Crystal  Symmetry  Theory  Cell volume (Z = 4) [Å³]
monoclinic VAgF4  C2/c, #15  PBE+U  371.3